Calculated properties

GGA-PBEsol run on SrSiTaVO8 (P3, No. 143) (remark: doubtful) finished: hole mass (harmonic mean over directions) = 2.025 m_e
GLLB-SC run on demicheleite-(Br) (BiSBr) (Pnma), +3.6% biaxial strain in the (010) plane, other dimensions held finished: hole mass (harmonic mean over directions) = 1.240 m_e
GGA-PBEsol run on Ge4S5O3 (P1, No. 1) (remark: doubtful) finished: hole mass (harmonic mean over directions) = 1.959 m_e
WC run on Sr2Lu2Cu2SeS5 (Cm, No. 8) finished: hole mass (harmonic mean over directions) = 0.537 m_e